DFT results

Q: What does r2SCAN+rVV10 give for Bi2Te3 on ZrS2?
A: The areal binding energy is 13.67 meV Å⁻², the interlayer separation is 3.466 angstrom and the interlayer dipole step is -0.165 eV.

Q: What does r2SCAN+rVV10 give for MoSe2 on PtSe2?
A: The areal binding energy is 16.0 meV Å⁻², the interlayer separation is 3.50 angstrom and the interlayer dipole step is -0.0579 eV.

Q: What does r2SCAN+rVV10 give for SnSe2 on WSe2?
A: The areal binding energy is 15.0 meV Å⁻², the interlayer separation is 3.56 angstrom and the interlayer dipole step is 0.0468 eV.

Task: estimate the r2SCAN+rVV10 result for 1L-BiTeBr/1L-WSe₂ (remark: unreliable, as it has next to no gap).
Answer: areal binding energy 12.75 meV Å⁻² and interlayer separation 3.488 angstrom

Q: What does r2SCAN+rVV10 give for GeBi2Te4 on Cu2WS4?
A: The areal binding energy is 13.20 meV Å⁻² and the interlayer separation is 3.333 angstrom.

Q: What does r2SCAN+rVV10 give for 1L-ZrSeS/1L-ZrSe₂?
A: The areal binding energy is 13.6 meV Å⁻², the interlayer separation is 3.36 angstrom and the interlayer dipole step is -0.000706 eV.

Q: What does r2SCAN+rVV10 give for 1L-MoS₂/1L-MoTe₂?
A: The areal binding energy is 17.5 meV Å⁻², the interlayer separation is 3.63 angstrom and the interlayer dipole step is 0.105 eV.

Task: estimate the r2SCAN+rVV10 result for 1L-MoS₂/1L-MoO₃ (remark: unreliable, as it has next to no gap).
Answer: areal binding energy 11.4 meV Å⁻² and interlayer separation 2.98 angstrom

Task: estimate the r2SCAN+rVV10 result for Mg(OH)2 on In2Se3-oct (remark: unreliable, as it has next to no gap).
Answer: areal binding energy 13.2 meV Å⁻², interlayer separation 2.60 angstrom and interlayer dipole step -1.25 eV

Q: What does r2SCAN+rVV10 give for 1L-PtS₂/1L-PtTeS?
A: The areal binding energy is 15.23 meV Å⁻², the interlayer separation is 3.256 angstrom and the interlayer dipole step is -0.122 eV.

Q: What does r2SCAN+rVV10 give for Bi2Se3 on SnS2?
A: The areal binding energy is 12.8 meV Å⁻², the interlayer separation is 3.38 angstrom and the interlayer dipole step is -0.0142 eV.

Task: estimate the r2SCAN+rVV10 result for BiTeBr on MoTe2 (remark: unreliable, as it has next to no gap).
Answer: areal binding energy 12.75 meV Å⁻², interlayer separation 3.635 angstrom and interlayer dipole step 0.093 eV